DFT results

crystal	symmetry	method	shear elastic modulus [GPa]	Young's modulus of elasticity [GPa]	Poisson's ratio ν	mass density [g cm⁻³]	bulk modulus [GPa]	universal elastic anisotropy index
In2Te5(I)	Cc	r2SCAN+rVV10	10.5	26.6	0.27	5.86	18.2	0.39